Task: estimate the DFT (r2SCAN) result for Ni2MnGe (No. 59).
Answer: maximum magnetic moment on an individual atom 3.62 Bohr magnetons, saturation magnetisation μ_0M_s 1.08 T, modulus of the electron spin polarization P(E_F) 13 % and energy change from FM to the most stable non-FM ordering 87 meV per magnetic atom

Q: What does DFT (r2SCAN) give for MnAl2Te4 (No. 82)?
A: The maximum magnetic moment on an individual atom is 4.41 Bohr magnetons, the saturation magnetisation μ_0M_s is 0.00 T and the energy change from FM to the most stable non-FM ordering is -2 meV per magnetic atom.